Computed values

| Crystal | Symmetry | Theory | Result |
|---|---|---|---|
| Ga2PoSe4 | I4/m | r²SCAN+rVV10 | field gradient Vzz (Ga) -1.96 ×10²¹ V/m²; field gradient's asymmetry (Ga) 0.00; quadrupole coupling size (Ga) 8.12 MHz; highest NQR line (Ga) 4.06 MHz; field gradient Vzz (Po) -292 ×10²¹ V/m²; field gradient's asymmetry (Po) 0.00 |
| C12H13ClN2O4 | P-1 | r²SCAN+rVV10 | field gradient Vzz (Cl) 2.05 ×10²¹ V/m²; field gradient's asymmetry (Cl) 0.63; quadrupole coupling size (Cl) 4.06 MHz; highest NQR line (Cl) 2.16 MHz |
| Ag4Sc | I4/mmm | r2SCAN | field gradient Vzz (Sc) -0.06 ×10²¹ V/m²; field gradient's asymmetry (Sc) 0.01; quadrupole coupling size (Sc) 0.305 MHz; highest NQR line (Sc) 0.065 MHz |
| CrV3B4 | Pmm2 | r2SCAN | field gradient Vzz (Cr) -2.63 ×10²¹ V/m²; field gradient's asymmetry (Cr) 0.25; quadrupole coupling size (Cr) 9.54 MHz; highest NQR line (Cr) 4.82 MHz |
| Fr2YbInI6 | Fm-3m | r²SCAN+rVV10 | field gradient Vzz (I) 24.9 ×10²¹ V/m²; field gradient's asymmetry (I) 0.01; quadrupole coupling size (I) 415 MHz; highest NQR line (I) 124 MHz |
| Ga4Ni2HfSc | Amm2 | r2SCAN | field gradient Vzz (Sc) -1.51 ×10²¹ V/m²; field gradient's asymmetry (Sc) 0.66; quadrupole coupling size (Sc) 8.02 MHz; highest NQR line (Sc) 1.64 MHz; field gradient Vzz (Hf) -11.3 ×10²¹ V/m²; field gradient's asymmetry (Hf) 0.39 |
| Zr6CoNi | Amm2 | r2SCAN | field gradient Vzz (Co) 6.36 ×10²¹ V/m²; field gradient's asymmetry (Co) 0.10; quadrupole coupling size (Co) 64.6 MHz; highest NQR line (Co) 13.8 MHz; field gradient Vzz (Ni) 6.17 ×10²¹ V/m²; field gradient's asymmetry (Ni) 0.27 |
| AlZn4Au3Y2 | P-4m2 | r2SCAN | field gradient Vzz (Y) 5.47 ×10²¹ V/m²; field gradient's asymmetry (Y) 0.19; field gradient Vzz (Al) -1.15 ×10²¹ V/m²; field gradient's asymmetry (Al) 0.00; quadrupole coupling size (Al) 4.06 MHz; highest NQR line (Al) 1.22 MHz |
| UPb3Tl2Te6 | C2/m | r²SCAN+rVV10 | field gradient Vzz (Tl) -0.87 ×10²¹ V/m²; field gradient's asymmetry (Tl) 0.71 |
| W3Gd2Ba6O18 | R-3m | r2SCAN | field gradient Vzz (Gd) 1.33 ×10²¹ V/m²; field gradient's asymmetry (Gd) 0.00; quadrupole coupling size (Gd) 40.9 MHz; highest NQR line (Gd) 20.5 MHz |
| Sc2SrTe4 | Cmcm | r²SCAN+rVV10 | field gradient Vzz (Sr) 4.52 ×10²¹ V/m²; field gradient's asymmetry (Sr) 0.34; quadrupole coupling size (Sr) 33.4 MHz; highest NQR line (Sr) 5.51 MHz; field gradient Vzz (Sc) -2.19 ×10²¹ V/m²; field gradient's asymmetry (Sc) 0.21 |
| Pt3TaCa2Si4 | P-4m2 | r2SCAN | field gradient Vzz (Ca) 0.95 ×10²¹ V/m²; field gradient's asymmetry (Ca) 0.69; quadrupole coupling size (Ca) 0.942 MHz; highest NQR line (Ca) 0.192 MHz; field gradient's asymmetry (Ta) 0.00 |
| Zn2Ag3Mg3 | Immm | r2SCAN | field gradient Vzz (Zn) -1.94 ×10²¹ V/m²; field gradient's asymmetry (Zn) 0.53; quadrupole coupling size (Zn) 5.72 MHz; highest NQR line (Zn) 1.63 MHz |
| BaCo2Ga9 | P6/mmm | r2SCAN | field gradient Vzz (Ba) 0.28 ×10²¹ V/m²; field gradient's asymmetry (Ba) 0.00; quadrupole coupling size (Ba) 1.61 MHz; highest NQR line (Ba) 0.806 MHz; field gradient Vzz (Co) -1.79 ×10²¹ V/m²; field gradient's asymmetry (Co) 0.00 |
| Al12Ga6Ag | R-3 | r2SCAN | field gradient Vzz (Ag) -0.37 ×10²¹ V/m²; field gradient's asymmetry (Ag) 0.00; field gradient Vzz (Ga) -4.27 ×10²¹ V/m²; field gradient's asymmetry (Ga) 0.81; quadrupole coupling size (Ga) 17.6 MHz; highest NQR line (Ga) 9.73 MHz |
| C2HN3PbS | Pbca | r²SCAN+rVV10 | field gradient Vzz (S) 19.4 ×10²¹ V/m²; field gradient's asymmetry (S) 0.41; quadrupole coupling size (S) 32.6 MHz; highest NQR line (S) 16.8 MHz |